First-principles data

compound & symmetry & case & theory & remark & result \\
\hline
caesium tetraphenylborate & I$\bar{4}$2m & - & r²SCAN+rVV10 & - & density of states effective mass for electrons 4.2 m_0; CB effective density of states at 300 K 2.2e+20 per cm³; energy offset of the second conduction band from the first 0.11 eV; m$_h$ 24 m_0; m$_h$* (DOS) 20 m_0; effective density of states at the valence band edge at 300 K 2.2e+21 per cm³ \\
LaCu$_2$InO$_4$ & P$\bar{3}$m1 & - & HISS+SOC & - & elastic modulus C$_{13}$ 94.14 GPa; elastic modulus C$_{33}$ 276.2 GPa; elastic modulus C$_{44}$ 13.98 GPa; ν$_{VRH}$ 0.395; polycrystalline longitudinal sound velocity 5.255 km s⁻¹; speed of sound (shear waves, polycrystal) 2.188 km s⁻¹ \\
YbAuAl & Pnma & - & DFT-r2SCAN & - & imaginary dielectric function ε$_2$ (interband only) at 3 eV 10; imaginary dielectric function ε$_2$ (interband only) at 5 eV 5.1 \\
AuSiF$_6$ & P$\bar{1}$ & - & DFT-r2SCAN & - & net magnetization 0.00 μB per atom \\
MoB2O6 & C2 & (20-1) surface & DFT-r2SCAN & - & surface energy per unit area 0.09 J/m^2 \\
Eu$_2$FeH$_6$ & Fm$\bar{3}$m & +1% equibiaxial strain in (001) & DFT-PBEsol & - & lowest ω$_{opt}$(Γ) (< 0 if imaginary) 105.9 1/cm \\
Ga$_2$GeTe & I$\bar{4}$2d & F$_{\mathrm{Te}}$ center, in the growth environment that most promotes this defect & r²SCAN+rVV10 with HSE06 band edges & - & midgap formation energy 2.01 eV \\
La$_2$PdAu$_3$Sn$_2$ & P3m1 & - & DFT-r2SCAN & - & elastic constant C$_{11}$ 129 GPa; elastic constant C$_{12}$ 83.0 GPa; elastic constant C$_{13}$ 71.7 GPa; elastic constant C$_{33}$ 97.4 GPa; elastic constant C$_{44}$ 28.7 GPa; elastic constant C$_{14}$ 6.1 GPa \\
Ta$_{32}$N$_3$ & P2/m & - & DFT-r2SCAN & - & N_5d(E$_F$) of Ta in states/(eV·Ta atom) 0.81; N_2p(E$_F$) of N in states/(eV·N atom) 0.080 \\
Cs$_3$RbAs$_4$H$_4$ & P1 & pressure: 2 GPa & DFT-HSE06 & - & lowest ω$_{opt}$(Γ) (< 0 if imaginary) 41.93 1/cm \\
I-42d ZnSiAs2(110) on Fd-3m Ge(110) & - & - & r²SCAN+rVV10 & - & work of separation 2.08 J/m^2; minimum interfacial distance 2.39 Å; interface dipole -0.0892 eV \\
LaSc$_2$Si$_4$ & Immm & -1.5% equibiaxial strain in (001) & DFT-PBEsol & - & average volume per atom 18.6 Å^3/atom \\
HgGaAlSe$_4$ & I$\bar{4}$ & - & r²SCANh & - & average volume per atom 26.0 Å^3/atom \\
Ta$_2$MoPd & P4/mmm & - & DFT-r2SCAN & - & enthalpy of formation -0.20 eV atom⁻¹ \\
amorphous Sc0.9Y0.1O1.5 on GaN & - & - & r²SCAN with hybrid band edges & a learned potential made the glass & valence band offset (VBO, barrier for holes) 1.163 eV \\
amorphous WO3 & - & Nb on W's site & DFT-HSE06 & this method missed its lab check; a learned potential made the glass; only 2 of 6 sites gave a value & 1σ site-to-site variation in the vertical trap level above E$_V$, charge state change -1 to 0 0.02 eV \\